Simulation summary

- Hf4RhAg [#123]: DFT-r2SCAN absorption of a small sphere in water (400 to 700 nm) 13 μm²/μm³, absorption of a small sphere in water (700 to 1350 nm) 5.6 μm²/μm³
- Hf2SbAs [P63/mmc]: DFT-r2SCAN volume 21.6 Å³ per atom
- TaMnCoGa [F-43m]: SG4 volume 12.7 Å³ per atom
- Mg3Rh4Ge [#166]: DFT-r2SCAN bulk modulus 152 GPa
- YbMg2Sb2 [#164], p-type conduction: HSE06 + spin-orbit coupling Seebeck coefficient at 600 K (doping 1e+18 per cm³) 452 μV/K, Seebeck coefficient at 600 K (doping 1e+19 per cm³) 274 μV/K, Seebeck coefficient at 600 K (doping 1e+20 per cm³) 138 μV/K, Seebeck coefficient at 600 K (doping 1e+21 per cm³) 71 μV/K
- Ba2BeN2 [I4/mmm], -1.5% uniaxial strain along [100]: DFT-r2SCAN lowest optical phonon at the zone centre (negative if imaginary) 70.51 cm⁻¹
- ZrSnPtS6 [#156], applied [1-100]–[0001] shear of +2.25%: rev-vdW-DF2 computed band gap 0.46 eV
- (011)-oriented NbFeGe surface [#38], Fe-terminated, with Ge beneath: DFT-r2SCAN work function 4.26 eV
- ZnGaAsS [#160]: DFT-r2SCAN lowest optical phonon at the zone centre (negative if imaginary) 67.90 cm⁻¹, mean lattice thermal conductivity at 300 K 20.13 W/(m K), lattice thermal conductivity across the c axis at 300 K 20.35 W/(m K), mean lattice thermal conductivity at 300 K with a single isotope of each element 20.74 W/(m K)
- COTe [#160]: HSE06+D3 computed band gap 3.98 eV
- Sc2GeSe [#166]: DFT-r2SCAN rms displacement along one axis at 298 K (Sc) 0.079 Å, rms displacement along one axis at 298 K (Ge) 0.073 Å, rms displacement along one axis at 298 K (Se) 0.076 Å
- Rb3EuF6 [R-3m]: DFT-HSE06 computed band gap 5.29 eV
- C12H19BO3 [#2]: r²SCAN+rVV10 mean Bader basin volume (C) 9.5 Å³, mean Bader basin volume (H) 6.2 Å³, mean Bader basin volume (B) 2.0 Å³, mean Bader basin volume (O) 16.7 Å³
- LaPd4P2 [#136]: DFT-r2SCAN shear modulus 37.0 GPa, Young's modulus 102 GPa, Poisson ratio 0.38, density 8.88 g/cm³, hydrostatic bulk modulus 143 GPa, universal anisotropy index 1.2
- PdGeAs4 [#14]: DFT-r2SCAN unscreened plasma energy of free electrons 2.75 eV, least unscreened plasma energy over polarisations 2.21 eV, lowest plasmon 18.92 eV, sunlight absorbed by an opaque piece 42 %, daylight through a 10 nm film 15 %, width of hyperbolic range 0.00 eV
- Mg2HgS3 [Fdd2], S vacancy, site 16b at 0.01 0.08 0.88, in the growth that favours it most: r²SCAN with HSE06 band edges (remark: further charges may be stable) formation energy with Fermi level in mid gap 1.84 eV